Calculated properties

## Sn<sub>2</sub>GeS<sub>2</sub>Se<sub>4</sub> (P3m1, No. 156), neutral point defect H<sub>i</sub>, 36 atoms per supercell
r²SCAN+D3(BJ) results
largest host-atom relaxation distance: 0.540 Å

## ordered Mg<sub>0.75</sub>Cd<sub>0.25</sub>O (Pmmm, No. 47)
r2SCAN results
ΔE<sub>f</sub>: -2.46 eV atom⁻¹

## SnCaTeO<sub>6</sub> (P312, No. 149), uniaxial ε_[1-100] = +3%, ε<sub>⊥</sub> = 0
RS-DDH results
calculated lowest direct bandgap: 5.605 eV

## (11-20) Al<sub>2</sub>Cu<sub>4</sub>Ni surface (R3m, No. 160), film thickness 6.6 Å
r²SCAN+rVV10 results
work function φ: 4.47 eV

## K3NaRe2O9 (P63/mmc)
r2SCAN results
ΔE<sub>f</sub>: -2.02 eV atom⁻¹

## IrCrCaO<sub>6</sub> (P-31c, No. 163)
r²SCAN with spin–orbit coupling results
orbital magnetic moment of chromium with spins along [120]: -0.080 Bohr magnetons
orbital magnetic moment of oxygen with spins along [120]: 0.008 Bohr magnetons

## (110) brownmillerite C2A surface
r2SCAN results
remark: may be polar
surface energy γ: 2.32 J m-2

## PuPbF<sub>6</sub> (R-3m, No. 166)
r2SCAN results
saturation magnetic polarisation J<sub>s</sub>: 0.24 T

## VTa<sub>6</sub>Ti<sub>2</sub> (C2/m, No. 12)
r2SCAN results
average Ti Bader charge: 1.01 e
average Ta Bader charge: -0.39 e
average V Bader charge: 0.32 e

## InZnPt<sub>2</sub> (I4/mmm, No. 139)
r2SCAN results
total DOS at the Fermi energy calculated with SOC: 0.23 per eV per atom

## Cr<sub>4</sub>MnCoS<sub>8</sub> (F-43m, No. 216)
r2SCAN results
mean local plus induced spin moment per Co atom: 2.71 Bohr magnetons
mean local plus induced spin moment per Mn atom: 4.71 Bohr magnetons
mean local plus induced spin moment per Cr atom: 3 Bohr magnetons

## Ga<sub>9</sub>Pd<sub>2</sub>Lu<sub>3</sub> (Immm, No. 71)
r2SCAN results
optical absorption per unit volume of a small spherical particle in water between 400 and 700 nm: 11 μm²/μm³
optical absorption per unit volume of a small spherical particle in water between 700 and 1350 nm: 3.4 μm²/μm³

## PtHfZr (P4/nmm, No. 129)
PBEsol results
remark: without LO-TO splitting
ω<sub>max</sub>(Γ): 223 1/cm

## ZnAu<sub>5</sub> (Cmmm, No. 65)
r2SCAN results
main component V<sub>zz</sub> of the EFG tensor at Zn: 1.11 ×10²¹ V/m²
asymmetry parameter of the electric field gradient at Zn: 0.24
absolute value of the nuclear quadrupole coupling constant of zinc: 3.26 MHz
highest-frequency Zn NQR line: 0.968 MHz

## HfFe<sub>2</sub>Ba<sub>3</sub>O<sub>9</sub> (P-3m1, No. 164)
r²SCAN+U results
bulk modulus: 151 GPa

## Hg<sub>4</sub>CdS<sub>2</sub>Se<sub>3</sub> (R3m, No. 160)
PET-OMAD-S (machine-learned potential) results
min. optical phonon freq. at Γ (imag. as negative): 16.33 1/cm

## Ti<sub>7</sub>La<sub>4</sub>Pb<sub>4</sub>O<sub>24</sub> (P-43m, No. 215)
r²SCANh results
calculated E<sub>g</sub>^dir: 3.11 eV
calculated density: 7.20 g cm⁻³

## Al<sub>4</sub>CdAs<sub>4</sub>Se (R3m, No. 160), point defect Al<sub>Cd</sub>, at the allowed chemical potentials that minimize its formation energy
r²SCAN with HSE06 band edges results
formation energy with the Fermi level at midgap: 0.07 eV

## SnSbBS<sub>4</sub> (P2<sub>1</sub>, No. 4), negative charge carriers (e⁻)
r²SCAN with spin–orbit coupling results
Seebeck coefficient (1e+18 cm⁻³ doping, 900 K): -692 uV/K
Seebeck coefficient (1e+19 cm⁻³ doping, 900 K): -494 uV/K
Seebeck coefficient (1e+20 cm⁻³ doping, 900 K): -302 uV/K

## IrRbCl<sub>6</sub> (R-3m, No. 166)
r²SCAN+rVV10 results
effective mass of holes in the a–b plane: 42 mₑ
hole effective mass along c: 24 mₑ

## CuPd<sub>3</sub>Ca<sub>3</sub> (Cmcm, No. 63)
r2SCAN results
bulk modulus: 65 GPa

## AuGdOSe (P4/nmm, No. 129)
r2SCAN results
directionally averaged hole effective mass (harmonic mean): 0.423 mₑ
max. atomic spin moment m<sub>s</sub>: 6.918 Bohr magnetons

## NiAg<sub>2</sub>I<sub>4</sub> (Fmm2, No. 42)
r²SCAN+U+rVV10 shifted to the HSE06 gap results
refractive index for 589 nm light polarised parallel to the a-axis: 2.41
n<sub>b</sub>(589 nm): 2.72
n<sub>c</sub>(589 nm): 2.48

## Y<sub>6</sub>Ge<sub>2</sub>PTe<sub>3</sub> (C2/m, No. 12)
r²SCAN+rVV10 results
atomic volume: 26.8 Å³/atom

## Cs$_{2}$ZnPo$_{2}$ (C2/c), Cd replacing Zn, 1/6 substitution
HISS results
calculated widest gap in the density of states around E<sub>F</sub>: 2.301 eV
calculated ε(lowest unoccupied) − ε(highest occupied): 2.301 eV

## Mg2SnSe4 (Fd-3m)
PBEsol results
ΔE<sub>f</sub>: -0.81 eV atom⁻¹

## AuCaF<sub>5</sub> (P-1, No. 2)
r2SCAN results
atomic volume: 17.0 Å³/atom

## NiSrC<sub>2</sub> (Amm2, No. 38)
r²SCAN with spin–orbit coupling results
remark: The undoped crystal's own electrons and holes change the coefficient by 10 μV/K or more up to 10¹⁹ per cm³ at 300 K, up to 10²⁰ at 600 K and up to 10²¹ at 900 K, and the second set's often at heavier doping and lower temperature too. Those values, of which some even have their sign reversed, hang on the gap, and on giving electrons and holes the same relaxation time. r2SCAN usually makes a gap too narrow. HSE06 gives these bands a gap of 0.51 eV
S (undoped, 300 K): -35 uV/K
S (undoped, 600 K): -41 uV/K
S (undoped, 900 K): -41 uV/K

## V<sub>4</sub>ZrS<sub>8</sub> (P6<sub>3</sub>/mmc, No. 194)
r2SCAN results
shear modulus: 53.8 GPa
elastic modulus (E): 128 GPa
Poisson's ratio: 0.19
calculated density: 3.96 g cm⁻³
bulk modulus: 67.5 GPa
universal anisotropic index: 0.11

## ZnZrTe2 (Amm2)
r2SCAN results
absolute value of the nuclear quadrupole coupling constant of zirconium: 12.4 MHz
highest-frequency Zr NQR line: 3.41 MHz

## Ag<sub>2</sub>PtNiO<sub>4</sub> (P2/m, No. 10), uniaxial [010] strain of +1.5%
PET-OMat-S (machine-learned potential) results
min. optical phonon freq. at Γ (imag. as negative): 20.39 1/cm

## AgLaN (P4/nmm, No. 129)
optPBE-vdW results
ΔE<sub>f</sub>: -0.94 eV atom⁻¹